Simulation summary

We ran DFT-r2SCAN on Y3Ir2Ag (No. 123) and found that its conventional cell volume is 127.4 Å³ and its number of formula units Z is 1. We ran DFT-PBEsol on InGa2Al3P6 (No. 156) and found that its conventional cell volume is 253.4 Å³ and its number of atoms in the cell is 12. When Rb2K3Re5O20 (I-4) is calculated with DFT-r2SCAN, the conventional cell volume is 2122 Å³ and the number of formula units Z is 4. When KAgPdI6 (No. 163) is calculated with r²SCAN+rVV10, the conventional cell volume (Z = 2) is 637.4 Å³ and the volume per atom is 35.41 Å³. When LaBiSc2O6 (No. 164) is calculated with DFT-PBEsol, the conventional cell volume (10 atoms) is 146.4 Å³. When Ag2CdSnSe2S2 (No. 6) is calculated with r²SCAN+rVV10, the conventional cell volume is 207.1 Å³ and the number of atoms in the cell is 8. We ran DFT-r2SCAN on Cu2ZrRuO6 (No. 31) and found that its conventional cell volume (40 atoms) is 436.0 Å³. We ran SevenNet-0+D3(BJ) (machine-learned potential) on Ba2Si (dibarium silicide) (No. 62) (remark: doubtful: it relaxed to a cell whose proportions differ from the given one's by over 8%) and found that its conventional cell volume (12 atoms) is 450.1 Å³ and its volume per atom is 37.51 Å³. When BaCu3Ga4 (P4/mmm) is calculated with PET-OMat-S (machine-learned potential), the conventional cell volume is 154.7 Å³ and the number of formula units Z is 1. When AlGaN2 (No. 123) is calculated with DFT-r2SCAN, the conventional cell volume (4 atoms) is 35.34 Å³ and the volume per atom is 8.834 Å³. When SrHfP6 (No. 8) is calculated with DFT-PBE, the conventional cell volume (Z = 2) is 323.1 Å³ and the volume per atom is 20.20 Å³. We ran DFT-HSE06 on Ca2CdAg (No. 123) and found that its conventional cell volume (Z = 1) is 110.2 Å³. We ran DFT-PBEsol on Ge2BiTaO6 (Amm2) and found that its conventional cell volume is 303.1 Å³, its number of atoms in the cell is 20 and its volume per atom is 15.16 Å³. We ran DFT-r2SCAN on BaPdIn (P-62m) and found that its conventional cell volume is 245.3 Å³ and its number of atoms in the cell is 9. When K2AgBr7 (I4/mmm) is calculated with PET-OMat-S (machine-learned potential), the conventional cell volume is 751.9 Å³ and the number of atoms in the cell is 20. When HfNb3Fe8 (No. 156) is calculated with DFT-r2SCAN, the conventional cell volume is 167.0 Å³ and the number of formula units Z is 1. We ran DFT-PBEsol on ZnCd3Se4 (No. 38) and found that its conventional cell volume is 447.9 Å³, its number of atoms in the cell is 16 and its volume per atom is 28.00 Å³. We ran GFN1-xTB (tight binding) on Pt (Fm-3m) and found that its conventional cell volume is 69.13 Å³ and its number of atoms in the cell is 4. When RbTl2InF6 (R-3) is calculated with DFT-HSE06, the conventional cell volume (hexagonal axes, 30 atoms) is 619.2 Å³. When Li2BaSiSTe2Se (Cm) is calculated with PET-OMat-S (machine-learned potential), the conventional cell volume (16 atoms) is 446.9 Å³. We ran PET-MAD-S 1.6 (machine-learned potential) on Rb2ZnSnTe4 (No. 121) and found that its conventional cell volume is 572.1 Å³ and its number of formula units Z is 2. We ran DFT (LDA) on RbVMnO6 (No. 74) and found that its conventional cell volume is 448.1 Å³ and its number of atoms in the cell is 36. We ran DFT-r2SCAN on VNi2Si3 (No. 69) and found that its conventional cell volume (Z = 8) is 639.0 Å³. We ran DFT-HSE06 on Cs4CuAu2Ag (No. 25) and found that its conventional cell volume is 347.3 Å³, its number of formula units Z is 1 and its volume per atom is 43.41 Å³. When Sn4SSe2Te (No. 47) is calculated with DFT (LDA), the conventional cell volume is 209.8 Å³ and the number of formula units Z is 1. We ran DFT-r2SCAN on La6Al3S14 (No. 143) and found that its conventional cell volume is 540.7 Å³ and its number of formula units Z is 1. We ran DFT-r2SCAN on RbCu3TeSe (P3m1) and found that its conventional cell volume (Z = 1) is 176.5 Å³. When Si5C3 (No. 156) is calculated with MACE-MPA-0 (machine-learned potential), the conventional cell volume is 98.35 Å³ and the number of atoms in the cell is 8. We ran r²SCAN+U+rVV10 on MgNi4O8 (R-3m) and found that its conventional cell volume (hexagonal axes, 39 atoms) is 399.4 Å³. When MgSiO2(CO3) (No. 4) is calculated with r²SCAN+rVV10, the conventional cell volume is 181.1 Å³ and the number of formula units Z is 2. We ran DFT-r2SCAN on CsAs2F7 (C2/m) and found that its conventional cell volume (Z = 2) is 369.4 Å³. When Li2GeO3 (lithium metagermanate) (No. 36) is calculated with AM05, the conventional cell volume is 259.0 Å³ and the number of formula units Z is 4.